| Compound | Symmetry | System | Functional | WF [eV] |
|---|---|---|---|---|
| LaPdIn4 | Cmcm | (0 1 0)-oriented surface, top layer half a plane of In, then In | DFT-r2SCAN | 4.09 |
| Ta7Fe6 | R-3m | (11-20)-oriented surface | DFT-r2SCAN | 4.30 |
| LaAg3Al2 | P6/mmm | (10-10) surface, ending in half a plane of LaAg over Al | DFT-r2SCAN | 3.00 |
| Ca2Ni4ZnP3 | P-4m2 | (1 0 0)-oriented surface, top layer CaNi2P2, then CaNi2ZnP | DFT-r2SCAN | 3.86 |
| MgHfCo4 | F-43m | (1 1 0)-oriented surface | DFT-r2SCAN | 4.11 |